Computed values

Mn<sub>2</sub>Pd<sub>9</sub>Cu intermetallic (P4/mmm)
functional: r²SCAN
unit-cell volume: 175.4 Å³
number of atoms in the cell: 12
volume per atom: 14.62 Å³

titanium tungsten nitride TiWN<sub>2</sub> (P3m1)
functional: r²SCAN
conventional cell volume: 95.08 Å³
number of atoms in the cell: 8

ScCu<sub>5</sub> intermetallic (F-43m)
functional: vdW-DF3-opt2
unit cell volume: 315.3 Å³
number of atoms in the cell: 24

Sn<sub>4</sub>MgGeO<sub>6</sub> (Pmm2)
functional: r2SCAN+rVV10
unit cell volume: 198.5 Å³
number of formula units Z: 1

MnAgK₂F₆ (Fm3̄m, #225)
functional: GGA-PBEsol
unit-cell volume: 611.7 Å³
number of atoms in the cell: 40

calcite (calcium carbonate)
functional: PBE+D3
conventional cell volume (hexagonal axes): 373.7 Å³
number of formula units Z: 6

manganese aluminum silicide MnAlSi (Pnma)
functional: PET-OMat-S (machine-learned potential)
volume of the conventional unit cell: 145.7 Å³
number of formula units Z: 4

strontium indium phosphide SrIn<sub>2</sub>P<sub>2</sub> (R-3m)
functional: r²SCAN
unit cell volume (hexagonal axes): 396.3 Å³
number of formula units Z: 3
volume per atom: 26.42 Å³

InGeAlTe<sub>3</sub> (P3m1)
functional: GGA-PBEsol
unit cell volume (Z = 1): 160.9 Å³
volume per atom: 26.81 Å³

Co<sub>3</sub>Ni<sub>4</sub>Cu intermetallic (P3m1)
functional: GGA-PBEsol
volume of the conventional unit cell (Z = 1): 84.07 Å³
volume per atom: 10.51 Å³

ScTiPt intermetallic (P-62m)
functional: r2SCAN+rVV10
unit cell volume (9 atoms): 165.3 Å³

NaMgAsO4 (I-4)
functional: SevenNet-0 (machine-learned potential)
unit-cell volume (14 atoms): 222.4 Å³